First-principles data

When Co1 Cu1 F6 Mg1 (#15) is calculated with r2SCAN+U (remark: without LO-TO splitting), the top zone-centre optical mode is 542 1/cm.